DFT results

formula & space group & method & electron density-of-states effective mass [mₑ] & electron effective density of states (Nc) at 300 K [cm^-3] & energy difference between the first and second conduction bands [eV] & hole effective mass mh* [mₑ] & mdh* [mₑ] & effective DOS Nv (T = 300 K) [cm^-3] \\
\hline
SnBaRb₂O₄ & I-4 & r2SCAN & 0.45 & 7.5e+18 & 3.04 & 6.9 & 15 & 1.5e+21 \\